When a complex of N incorporated on the O sublattice and N incorporated on the O sublattice in cubic Sc<sub>2</sub>O<sub>3</sub> (Ia-3, no. 206) is calculated with HSE06, the binding energy (positive if they attract) (N_O(+1) + N_O(+2) → N_O–N_O(+3)) is 3.79 eV, the binding energy (positive if they attract) (N_O(0) + N_O(+2) → N_O–N_O(+2)) is 3.89 eV, the binding energy (positive if they attract) (N_O(0) + N_O(+1) → N_O–N_O(+1)) is 2.99 eV and the binding energy (positive if they attract) (N_O(-1) + N_O(-1) → N_O–N_O(-2)) is -0.26 eV.

We ran r²SCAN on SrSiH (R-3m) and found that its field gradient Vzz (H) is -0.01 ×10²¹ V/m².

When Pb<sub>5</sub>(PO<sub>4</sub>)<sub>3</sub>Br (P6<sub>3</sub>/m, no. 176) is calculated with r2SCAN shifted to the HSE06 gap, the refractive index at long wavelengths is 2.03, the electronic permittivity is 4.11, the refractive index at 589 nm is 2.08, the birefringence at long wavelengths is 0.006, the birefringence at 589 nm is 0.007 and the Abbe number is 29.

When (NF<sub>3</sub>)<sub>2</sub>·HF (C2, no. 5) is calculated with r2SCAN+rVV10, the magnetic moment is 0.00 μB per atom.

When a RhTe contact to ZnSe (001) is calculated with r²SCAN, the interface energy is 0.68 J/m².

We ran DD-r2SCANH with spin-orbit coupling on K<sub>2</sub>ZnSe<sub>2</sub> (Ibam, no. 72) and found that its excess of the least direct gap over the band gap by DD-r2SCANH is 0.00 eV.

We ran r²SCAN on Ca2Ni3PdSn4 (P-4m2) and found that its formation energy is -0.47 eV per atom.

We ran r²SCAN on Cs<sub>6</sub>Au<sub>4</sub>BrCl (I4/mmm, no. 139) and found that its static dielectric constant is 8.2.